AM05 gives KSePS (Cc, no. 9) a cell volume (Z = 4) of 488.2 Å³.

HSE06 gives Cd3ZnS3Te (Pm) a cell volume of 210.1 Å³, a number of formula units Z of 1 and a volume per atom of 26.26 Å³.

r²SCAN predicts that TiTaCo2Si2 (Amm2) has a cell volume (Z = 2) of 155.5 Å³.

r²SCAN predicts that ZrB6 (Pm-3m, no. 221) has a cell volume of 66.15 Å³, a number of atoms in the cell of 7 and a volume per atom of 9.450 Å³.

TPSS predicts that Li2AuSn (F-43m, no. 216) has a cell volume (16 atoms) of 275.7 Å³.

r²SCAN predicts that CuZnO2 (P3m1, no. 156) has a cell volume (4 atoms) of 46.41 Å³.

r²SCAN predicts that AgCu2Al (I-4m2, no. 119) has a cell volume (Z = 2) of 108.8 Å³.

r2SCAN+rVV10 predicts that rock-salt thallium bromide has a cell volume of 289.0 Å³ and a number of formula units Z of 4.

PET-MAD-S 1.6+D3(BJ) (machine-learned potential) predicts that MgZnO2 (R3m, no. 160) has a cell volume (hexagonal axes) of 140.2 Å³ and a number of formula units Z of 3.

r²SCAN predicts that Mg4STeSe2 (Amm2, no. 38) has a cell volume of 433.3 Å³ and a number of formula units Z of 2.

r²SCAN gives ordered Ti2MnRh2AuAl1.5Ga0.5 (Fmm2, no. 42) a cell volume of 906.5 Å³ and a number of atoms in the cell of 64.

PBEsol gives Cs2NiPdC4N4Br2 (I4/mmm) a cell volume (28 atoms) of 607.1 Å³.

PBE predicts that Sn3SbAs2 (Immm, no. 71) has a cell volume (Z = 2) of 314.9 Å³.

PBEsol predicts that BaHfV2O8 (P-3m1) has a cell volume (Z = 1) of 196.3 Å³.

optB88-vdW gives Ba2SrH3O3Br3 (R3, no. 146) a cell volume (hexagonal axes) of 776.9 Å³ and a number of atoms in the cell of 36.

PET-OMAD-S (machine-learned potential) predicts that Pt2Cu3Al2 (R3m, no. 160) has a cell volume (hexagonal axes, Z = 3) of 283.6 Å³.

BEEF-vdW predicts that Ta2VC3 (P4/nmm, no. 129) has a cell volume (Z = 2) of 127.5 Å³.

PBE0 gives NaInO2 (R-3m) a cell volume (hexagonal axes) of 148.7 Å³ and a number of formula units Z of 3.

rev-vdW-DF2 gives ordered VHfS2.5Se1.5 (Pm, no. 6) a cell volume of 246.4 Å³ and a number of atoms in the cell of 12.

WC gives ScAgSTe (Pmm2, no. 25) a cell volume (4 atoms) of 89.36 Å³.

LDA predicts that SrCaSi3 (Cmcm, no. 63) has a cell volume of 434.2 Å³ and a number of atoms in the cell of 20.

r²SCAN predicts that NiAgIn4 (P4/mmm, no. 123) has a cell volume of 129.5 Å³, a number of atoms in the cell of 6 and a volume per atom of 21.58 Å³.

r2SCAN+U predicts that scandium aluminate (ScAlO3) (P63/mmc, no. 194) has a cell volume of 103.5 Å³ and a number of formula units Z of 2.

LDA gives SnPbSSe (P3m1, no. 156) a cell volume of 105.0 Å³, a number of atoms in the cell of 4 and a volume per atom of 26.25 Å³.